{"compound": "TiTa5Mn6", "space_group": "Cmmm", "method": "r2SCAN", "interband ε2 averaged over 800–2500 nm": 12}
{"compound": "ScPt5Al", "space_group": "P4/mmm", "method": "r2SCAN", "interband ε2 averaged over 800–2500 nm": 27}
{"compound": "IrAgB", "space_group": "Fdd2", "method": "r2SCAN", "interband ε2 averaged over 800–2500 nm": 24}
{"compound": "PdPt12Zn3", "space_group": "P4/mmm", "method": "r2SCAN", "interband ε2 averaged over 800–2500 nm": 68}
{"compound": "NbAu8Al2", "space_group": "C2/m", "method": "r2SCAN", "interband ε2 averaged over 800–2500 nm": 55}
{"compound": "La2MgPt3Sn4", "space_group": "P-4m2", "method": "r2SCAN", "interband ε2 averaged over 800–2500 nm": 21}
{"compound": "LaCo2Ga9", "space_group": "P6/mmm", "method": "r2SCAN", "interband ε2 averaged over 800–2500 nm": 39}
{"compound": "LuNiGe3", "space_group": "Cmmm", "method": "r2SCAN", "interband ε2 averaged over 800–2500 nm": 26}
{"compound": "ScNiSn", "space_group": "Pnma", "method": "r2SCAN", "interband ε2 averaged over 800–2500 nm": 21}
{"compound": "Pd4Ag3Au2", "space_group": "C2/m", "method": "r2SCAN", "interband ε2 averaged over 800–2500 nm": 29}
{"compound": "ordered Hf0.5Zr1.5Au", "space_group": "P4mm", "method": "r2SCAN", "interband ε2 averaged over 800–2500 nm": 37}
{"compound": "BaIrZnAl2", "space_group": "P4/mmm", "method": "r2SCAN", "interband ε2 averaged over 800–2500 nm": 6.1}